Calculated properties

[r2SCAN] InZn5Ti6 [Immm, orthorhombic]: ħω_p = 4.47 eV, rms electron group velocity at EF = 5.22 ×10⁵ m/s, product of electrical resistivity ρ and carrier mean free path λ = 13.7 ×10⁻¹⁶ Ω m², smallest intraband plasma frequency = 3.19 eV, ħω_p (max) = 5.18 eV, ρλ along the most favorable axis = 10.2 ×10⁻¹⁶ Ω m²
[r2SCAN] GaScY2N [P4/mmm, tetragonal]: real part ε1 of the complex permittivity for 633 nm light = 7.4, absorptive part ε2 of the complex permittivity for 633 nm light = 31
[r²SCAN+rVV10] ThInLiTe3 [Cmcm, orthorhombic]: cell volume per atom = 32.7 A^3/atom
[r2SCAN] (11-20)-oriented In2GeSTe2 surface [P3m1, trigonal], 6.2 Å film: surface electron affinity = 4.15 eV